DFT results

When Mn2CoGe [No. 123] (-1.5% biaxial strain in the (001) plane) is calculated with PBEsol+DMFT, the calculated Eg is 0.00 eV. When MgIn2Te4 [R-3m] is calculated with HSE06+D3, the calculated Eg is 1.10 eV. We ran MS-B86bl on Zn8In [No. 139] and found that its calculated Eg is 0.00 eV. When GaSeBr [Pmn21] is calculated with HSE06, the calculated Eg is 3.26 eV. When CsTl(HF2)2 [No. 97] is calculated with HSE06, the calculated Eg is 6.46 eV. We ran HSE06 on MgCd2S2Te [No. 156] and found that its calculated Eg is 1.01 eV. When Mn2FeCoO4 [I-4] is calculated with PBEsol (remark: not the ground state), the calculated Eg is 0.00 eV. When Ba2CuO2F2 [No. 139] is calculated with r2SCAN+U, the calculated Eg is 0.46 eV. When CuPb2As3 [No. 9] (-1.5% biaxial strain in the (010) plane) is calculated with r2SCAN+SOC, the calculated Eg is 0.00 eV. When Sr2Ir4SnGe3 [No. 115] is calculated with r²SCAN, the calculated Eg is 0.00 eV. When Hg11Cd9Te4S16 [No. 81] is calculated with HSE06, the calculated Eg is 0.87 eV. We ran vdW-DF-cx on Li5Ir6Al [No. 71] and found that its calculated Eg is 0.00 eV. When α-Bi2SeO5 [No. 39] is calculated with DD-RSH-CAM, the calculated Eg is 4.87 eV. We ran HSE06 on Lu2ZrO5 [No. 63] and found that its calculated Eg is 5.80 eV. We ran r²SCAN on zinc oxide and found that its calculated Eg is 1.23 eV. As measured, it has a band gap of 3.3 eV (298 K). When Sr2PdGe [No. 160] is calculated with HSE06, the calculated Eg is 0.00 eV. When ordered Mg0.5Cd0.5S [No. 115] is calculated with GW (G₀W₀@r2SCAN), the calculated Eg is 3.52 eV. When a sheet of La2SeSTe4 [Amm2] (2 layers) is calculated with HSE06+D3(BJ), the calculated Eg is 0.00 eV. We ran HSE06 on the (110) surface of Mg4Cu5Zn [P4/mmm] (4.4 Å film) and found that its calculated Eg is 0.00 eV. When C26H18N4Ni [No. 36] (at 6 GPa) is calculated with TM, the calculated Eg is 1.10 eV. We ran HSE06 on strontium hafnate [No. 63] and found that its calculated Eg is 5.61 eV. Experimentally, SrHfO3 (cubic perovskite, Pm-3m) has a band gap of 6.1 eV. When Cs2K4Be2O5 [No. 12] is calculated with HSE06, the calculated Eg is 4.15 eV. We ran r2SCAN+rVV10 on Mg6SO3Se2 [P1] and found that its calculated Eg is 2.34 eV. When Ra4PbS5 [No. 79] is calculated with r2SCAN+rVV10, the calculated Eg is 2.73 eV.